Computed values

Within DFT (r2SCAN), Sc$_3$Si [Cmcm] is found to have a total spin moment of 0.00 μB per formula unit.
CuHoP$_2$ [P4/nmm] was studied in DFT (r2SCAN) (remark: 4f moments left out), where its total spin moment equals 0.00 μB per formula unit.